At the r2SCAN+rVV10 level, Al2Se2S in Imm2 (at 300 K) shows a lattice thermal conductivity along the a axis of 20 W/m-K, a b-direction phonon thermal conductivity kph of 10 W/m-K and a κL along c of 8.9 W/m-K.
At the r2SCAN+U level, Ca2CrNbO6 in P21/c, monoclinic (at 300 K) shows a lattice thermal conductivity along the a axis of 7.3 W/m-K, a b-direction phonon thermal conductivity kph of 6.7 W/m-K and a κL along c of 7.4 W/m-K.
According to r2SCAN+U, ZnNi2IrO6 in R3, rhombohedral (at 600 K) has a lattice thermal conductivity along the a axis of 3.4 W/m-K, a b-direction phonon thermal conductivity kph of 3.4 W/m-K and a κL along c of 3.3 W/m-K.
According to r2SCAN+U, InCrO3 in R-3, rhombohedral (at 600 K) has a phonon thermal conductivity of 6.8 W/m-K, a lattice thermal conductivity κl in the absence of isotopic disorder of 6.8 W/m-K, a κL at 100 nm grain size of 4.2 W/m-K, a thermal diffusivity α (lattice only) of 2.0 mm²/s, a CV per unit volume of 3.42 MJ/(m³ K) and a heat-capacity-weighted mean anharmonic linewidth relative to frequency (%) of 2.6.
According to r²SCAN, Zn2SiS4 in I-42m, tetragonal (at 300 K) has a phonon thermal conductivity of 13 W/m-K, a lattice thermal conductivity κl in the absence of isotopic disorder of 14 W/m-K, a κL at 100 nm grain size of 5.1 W/m-K, a thermal diffusivity α (lattice only) of 7.7 mm²/s, a CV per unit volume of 1.73 MJ/(m³ K) and a heat-capacity-weighted mean anharmonic linewidth relative to frequency (%) of 1.6.
At the r²SCAN level, Hg-1223 (Ba2Ca2Cu3HgO8) (at 300 K) shows a lattice thermal conductivity along the a axis of 4.6 W/m-K, a b-direction phonon thermal conductivity kph of 4.6 W/m-K and a κL along c of 1.9 W/m-K.
At the r²SCAN level, NaS2 in I-42d (at 300 K) shows a phonon thermal conductivity of 0.63 W/m-K, a lattice thermal conductivity κl in the absence of isotopic disorder of 0.63 W/m-K, a κL at 100 nm grain size of 0.58 W/m-K, a thermal diffusivity α (lattice only) of 0.38 mm²/s, a CV per unit volume of 1.67 MJ/(m³ K) and a heat-capacity-weighted mean anharmonic linewidth relative to frequency (%) of 7.1.
At the r²SCAN level, BaAu2(SO4)4 in C2/m, monoclinic (at 600 K) shows a lattice thermal conductivity along the a axis of 0.45 W/m-K and a κL along c of 0.67 W/m-K.